formula  symmetry  theory  remark  total spin moment [μB per formula unit]
Nd₇Sc₈ThO₂₄  Pm, #6  r2SCAN  4f moments left out; the magnetic order is undecided  0.92
NaRu₃Si₂  P6/mmm, #191  PW91  another spin order may be lower  1.56
Mg₂MnAu₈  C2/m, #12  r2SCAN  -  4.49
LiBa₂IrO₆  Fm-3m, #225  r2SCAN  -  0.00
C14 NbFe₂  -  HSE06  -  4.95
Ta₂O₂Cl₅  C2/m, #12  r2SCAN+rVV10  -  0.00
Cd₃Nb(H₂PO₃)₈·4H₂O  P1, #1  r2SCAN+rVV10  the magnetic order is undecided  3.00
Li₂MnBr₄  Cmmm, #65  r2SCAN+U  -  0.00
CuPd₇S₈  P2/m, #10  r2SCAN  -  0.00
Sc2B  P-6m2  r2SCAN  -  0.19
Zr₄GeN₂  Cmcm, #63  r2SCAN  -  0.00
ScTiRh2  Fm-3m  r2SCAN  -  0.00
Ba₆AuScAl₂Ta₂O₁₈  Immm, #71  r2SCAN  -  0.00
CaRhAs  Pnma  r2SCAN  -  0.00
FeSnWO6  C2/c  r2SCAN+U  -  0.00
NaZn₄SbTe₃  P6₃mc, #186  r2SCAN  -  0.00
Zr₅Sn₃C  P6₃/mcm, #193  PBEsol  -  0.00
FeW₄(N₂)₂(N₃)₂₂Br  P1, #1  r2SCAN+rVV10  -  0.00
Hf₂Ti₃Ge₄  Pnma, #62  r2SCAN  -  0.00
Fe3N4  Fd-3m  r2SCAN  another spin order may be lower  1.12
La₂CuPdO₆  P2₁/c, #14  r2SCAN  -  1.0
Li3NiSbO5  P-1  r2SCAN+U  the magnetic order is undecided  0.00
LaMg₃Sb₃  P6₃/mmc, #194  r2SCAN+rVV10  -  0.00
RbLuF₄  Pnma, #62  r2SCAN  -  0.00
MgAg2MnO4  P2/m  mBJ  other calculations of this phase find no net moment  3.00
Y₂Ni₃AuGa₄  P-4m2, #115  r2SCAN  -  0.52
pyrite-type MgTe2  Pa-3  rev-vdW-DF2  -  0.00
scheelite-type yttrium arsenate  I4₁/a, #88  r2SCAN  -  0.00
KBeInSiS₄  C2, #5  r2SCAN  -  0.00
orthorhombic copper monosulfide  Cmcm, #63  r2SCAN  -  0.00
Ta₂MoOs  Fm-3m, #225  r2SCAN  -  0.00
HfGeF8  C2/c  r2SCAN  -  0.00